- RhPd4 (space group C2/m): HISS computed band gap 0.00 eV
- zinc-blende ZnS (space group F-43m): GW (G0W0 from PBE) computed band gap 3.37 eV; vs observed: band gap = 3.68 eV (zinc blende, direct, bulk)
- Ca2GeS4 (space group Ama2): hybrid DFT (HSE06) computed band gap 3.62 eV
- NdAl3(BO3)4 (space group R32): hybrid DFT (HSE06) (remark: 4f levels left out) computed band gap 7.13 eV
- Hg5S4Te (space group P3m1): optB88-vdW computed band gap 0.00 eV
- Ba2CdTe3 (space group Pnma): r2SCAN+rVV10 computed band gap 1.79 eV
- Sr2Rh2Pt (space group Immm), with the lattice vectors of Sr2Rh2Ni: DFT-LDA computed band gap 0.00 eV
- C2H9CoNO7P2 (space group P-1): hybrid DFT (HSE06) computed band gap 4.98 eV